Simulation summary

Task: estimate the r2SCAN+rVV10 result for Pnma TiSi(210) on P4/nmm Ta2Se(001).
Answer: work of separation 0.71 J/m², minimum distance across the interface d_min 2.79 Å and Φ(TiSi) − Φ(Ta2Se) 0.71 eV

Task: estimate the PBEsol result for hexagonal ZrAgSn (P63mc, #186).
Answer: softest optical mode frequency at q = 0 (negative if unstable) 49.95 1/cm, ab-plane electron-phonon resistivity at 300 K 140.2 μΩ·cm, phonon resistivity ρph parallel to c at T = 300 K 26.96 μΩ·cm, electron-phonon interaction constant lambda 0.388 and electronic mean free path ℓ at 300 K 5.155 nm

Task: estimate the r2SCAN result for tetragonal Sr2Ni3PdSb4 (P-4m2, #115).
Answer: average Sr Bader charge 1.40 e, average Ni Bader charge -0.34 e, average Pd Bader charge -0.63 e and average Sb Bader charge -0.29 e

Q: What does r2SCAN+rVV10 give for an Ag(001) coating on TeO2(100)?
A: The separation between the metal and substrate slabs is 2.25 Å.

Task: estimate the Boltzmann equation in r2SCAN+U result for tetragonal CrGeRuO6 (P42nm, #102) (temperature: 300) (remark: without scattering by spins).
Answer: κl,avg at T = 300 K from r²SCAN+U 26.6 W/mK, minimum over directions of the lattice thermal conductivity κl at 300 K from Boltzmann transport using r2SCAN with a Hubbard U correction 25.78 W/mK and ratio of maximum to minimum directional lattice thermal conductivity at 300 K from the Boltzmann transport equation with r2SCAN+U 1.09

Q: What does HSE06 with spin–orbit coupling give for tetragonal Ba5Bi2OSe (P4/mmm, #123)?
A: The intrinsic σ/τ along the a axis at 300 K is 0.00028 ×10¹⁸ per Ω m s, the intrinsic σ/τ along the a axis at 600 K is 0.054 ×10¹⁸ per Ω m s, the intrinsic σ/τ along the a axis at 900 K is 0.39 ×10¹⁸ per Ω m s, the c-axis electrical conductivity per relaxation time σ/τ of the undoped material at 300 K is 2.9e-05 ×10¹⁸ per Ω m s, the c-axis electrical conductivity per relaxation time σ/τ of the undoped material at 600 K is 0.0052 ×10¹⁸ per Ω m s and the c-axis electrical conductivity per relaxation time σ/τ of the undoped material at 900 K is 0.037 ×10¹⁸ per Ω m s.

Task: estimate the r2SCAN result for hexagonal TaCoIr (P63/mmc, #194).
Answer: optical dielectric constant (real part, 633 nm) 17 and imaginary relative permittivity (2nk) at 633 nm 32

Q: What does CHGNet 0.3.0 (machine-learned potential) give for tetragonal Hg2SeS (P-4m2, #115) (superlattice period 2 + 2)?
A: The average volume per atom is 29 Å3/atom.